BiAlO3 [No. 148]
functional: r2SCAN+rVV10
F_vib(50 K): 73 meV atom⁻¹
F_vib(100 K): 71 meV atom⁻¹
F_vib(200 K): 62 meV atom⁻¹
F_vib(298 K): 46 meV atom⁻¹
F_vib(600 K): -37 meV atom⁻¹
F_vib(1000 K): -202 meV atom⁻¹

TiGa3(112) on NaMgF3(010)
functional: r2SCAN+rVV10
shortest film–substrate distance: 2.10 angstrom
interfacial dipole shift: 0.83 eV